PdSnSe4 (C2/m) / r²SCAN + spin-orbit coupling (remark: The undoped crystal's own electrons and holes change the coefficient by 10 μV/K or more up to 10¹⁹ per cm³ at 300 K, up to 10¹⁹ at 600 K and up to 10²⁰ at 900 K, and the second set's often at heavier doping and lower temperature too. Those values, of which some even have their sign reversed, hang on the gap, and on giving electrons and holes the same relaxation time. r2SCAN usually makes a gap too narrow. HSE06 gives these bands a gap of 0.32 eV) / intrinsic σ/τ at 300 K: 0.35 ×10¹⁸ per Ω m s / intrinsic σ/τ at 600 K: 2.3 ×10¹⁸ per Ω m s / intrinsic σ/τ at 900 K: 5.5 ×10¹⁸ per Ω m s
barium gold tin sulfide BaAu2SnS4 (C222_1, #20) / r²SCAN + spin-orbit coupling (remark: The undoped crystal's own electrons and holes change the coefficient by 10 μV/K or more up to 10¹⁸ per cm³ at 900 K, and the second set's often at heavier doping and lower temperature too. Those values hang on the gap, and on giving electrons and holes the same relaxation time. r2SCAN usually makes a gap too narrow. HSE06 gives these bands a gap of 1.40 eV) / intrinsic σ/τ at 600 K: 0.00031 ×10¹⁸ per Ω m s / intrinsic σ/τ at 900 K: 0.011 ×10¹⁸ per Ω m s
Ag2HgGeS4 (I-42m, #121) / r²SCAN + spin-orbit coupling (remark: The undoped crystal's own electrons and holes change the coefficient by 10 μV/K or more up to 10¹⁸ per cm³ at 600 K and up to 10¹⁹ at 900 K, and the second set's often at heavier doping and lower temperature too. Those values, of which some even have their sign reversed, hang on the gap, and on giving electrons and holes the same relaxation time. r2SCAN usually makes a gap too narrow. HSE06 gives these bands a gap of 1.22 eV) / σa/τ (undoped, 300 K): 6.4e-05 ×10¹⁸ per Ω m s / σa/τ (undoped, 600 K): 0.038 ×10¹⁸ per Ω m s / σa/τ (undoped, 900 K): 0.39 ×10¹⁸ per Ω m s / ratio of c-axis electrical conductivity to relaxation time at 300 K without doping: 4.8e-05 ×10¹⁸ per Ω m s / ratio of c-axis electrical conductivity to relaxation time at 600 K without doping: 0.027 ×10¹⁸ per Ω m s / ratio of c-axis electrical conductivity to relaxation time at 900 K without doping: 0.29 ×10¹⁸ per Ω m s
ScSb3Te6 (R-3m) / r²SCAN + spin-orbit coupling (remark: The undoped crystal's own electrons and holes change the coefficient by 10 μV/K or more up to 10¹⁸ per cm³ at 600 K and up to 10¹⁹ at 900 K, and the second set's often at heavier doping and lower temperature too. Those values, of which some even have their sign reversed, hang on the gap, and on giving electrons and holes the same relaxation time. r2SCAN usually makes a gap too narrow. HSE06 gives these bands a gap of 0.87 eV) / σa/τ (undoped, 300 K): 2e-05 ×10¹⁸ per Ω m s / σa/τ (undoped, 600 K): 0.029 ×10¹⁸ per Ω m s / σa/τ (undoped, 900 K): 0.39 ×10¹⁸ per Ω m s / ratio of c-axis electrical conductivity to relaxation time at 300 K without doping: 6.1e-06 ×10¹⁸ per Ω m s / ratio of c-axis electrical conductivity to relaxation time at 600 K without doping: 0.0072 ×10¹⁸ per Ω m s / ratio of c-axis electrical conductivity to relaxation time at 900 K without doping: 0.090 ×10¹⁸ per Ω m s
bismuth scandium selenide BiScSe3 (P2_1/m, #11) / r²SCAN + spin-orbit coupling (remark: The undoped crystal's own electrons and holes change the coefficient by 10 μV/K or more up to 10¹⁸ per cm³ at 600 K and up to 10¹⁹ at 900 K, and the second set's often at heavier doping and lower temperature too. Those values hang on the gap, and on giving electrons and holes the same relaxation time. r2SCAN usually makes a gap too narrow. HSE06 gives these bands a gap of 0.84 eV) / electrical conductivity per relaxation time σ/τ of the undoped material in its most conductive direction at 300 K: 1.8e-05 ×10¹⁸ per Ω m s / electrical conductivity per relaxation time σ/τ of the undoped material in its most conductive direction at 600 K: 0.019 ×10¹⁸ per Ω m s / electrical conductivity per relaxation time σ/τ of the undoped material in its most conductive direction at 900 K: 0.22 ×10¹⁸ per Ω m s / undoped electrical conductivity normalised by relaxation time τ (second principal axis, 300 K): 9.6e-06 ×10¹⁸ per Ω m s / undoped electrical conductivity normalised by relaxation time τ (second principal axis, 600 K): 0.012 ×10¹⁸ per Ω m s / undoped electrical conductivity normalised by relaxation time τ (second principal axis, 900 K): 0.16 ×10¹⁸ per Ω m s
rhodium indium tin selenide Rh3InSnSe2 (R-3m, #166) / r²SCAN + spin-orbit coupling (remark: The undoped crystal's own electrons and holes change the coefficient by 10 μV/K or more up to 10²⁰ per cm³ at 300 K, up to 10²¹ at 600 K and up to 10²¹ at 900 K, and the second set's often at heavier doping and lower temperature too. Those values, of which some even have their sign reversed, hang on the overlap, and on giving electrons and holes the same relaxation time. r2SCAN can close a real gap. HSE06 gives these bands no gap) / intrinsic σ/τ at 300 K: 59 ×10¹⁸ per Ω m s / intrinsic σ/τ at 600 K: 64 ×10¹⁸ per Ω m s / intrinsic σ/τ at 900 K: 72 ×10¹⁸ per Ω m s
zinc-blende InSb (F-43m) / r²SCAN + spin-orbit coupling (remark: The undoped crystal's own electrons and holes change the coefficient by 10 μV/K or more up to 10¹⁹ per cm³ at 300 K, up to 10¹⁹ at 600 K and up to 10¹⁹ at 900 K, and the second set's often at heavier doping and lower temperature too. Those values, of which some even have their sign reversed, hang on the gap, and on giving electrons and holes the same relaxation time. r2SCAN can close a real gap. HSE06 gives these bands a gap of 0.12 eV) / intrinsic σ/τ at 300 K: 0.37 ×10¹⁸ per Ω m s / intrinsic σ/τ at 600 K: 0.96 ×10¹⁸ per Ω m s / intrinsic σ/τ at 900 K: 1.8 ×10¹⁸ per Ω m s
Bi6GeSe10 (R-3m, #166) / r²SCAN + spin-orbit coupling (remark: The undoped crystal's own electrons and holes change the coefficient by 10 μV/K or more up to 10¹⁸ per cm³ at 300 K, up to 10¹⁹ at 600 K and up to 10²⁰ at 900 K, and the second set's often at heavier doping and lower temperature too. Those values, of which some even have their sign reversed, hang on the gap, and on giving electrons and holes the same relaxation time. r2SCAN usually makes a gap too narrow. HSE06 gives these bands a gap of 0.18 eV) / σa/τ (undoped, 300 K): 0.14 ×10¹⁸ per Ω m s / σa/τ (undoped, 600 K): 0.99 ×10¹⁸ per Ω m s / σa/τ (undoped, 900 K): 2.8 ×10¹⁸ per Ω m s
2H-MoS2 (P63/mmc) / HSE06 + spin-orbit coupling / intrinsic σ/τ at 900 K: 0.0015 ×10¹⁸ per Ω m s
bismuth selenide Bi2Se3 (C2/m, #12) / HSE06 + spin-orbit coupling / smallest principal value of intrinsic σ/τ at 300 K: 2.1e-05 ×10¹⁸ per Ω m s / smallest principal value of intrinsic σ/τ at 600 K: 0.014 ×10¹⁸ per Ω m s / smallest principal value of intrinsic σ/τ at 900 K: 0.16 ×10¹⁸ per Ω m s
barium strontium telluride BaSr5Te6 (C2/m, #12) / r²SCAN + spin-orbit coupling / intrinsic σ/τ at 900 K: 0.00011 ×10¹⁸ per Ω m s
zirconium tin telluride ZrSnTe4 (Cmc2_1, #36) / r²SCAN + spin-orbit coupling (remark: The undoped crystal's own electrons and holes change the coefficient by 10 μV/K or more up to 10¹⁹ per cm³ at 600 K and up to 10²⁰ at 900 K, and the second set's often at heavier doping and lower temperature too. Those values hang on the gap, and on giving electrons and holes the same relaxation time. r2SCAN usually makes a gap too narrow. HSE06 gives these bands a gap of 0.50 eV) / intrinsic σ/τ at 300 K: 0.0077 ×10¹⁸ per Ω m s / intrinsic σ/τ at 600 K: 0.29 ×10¹⁸ per Ω m s / intrinsic σ/τ at 900 K: 1.2 ×10¹⁸ per Ω m s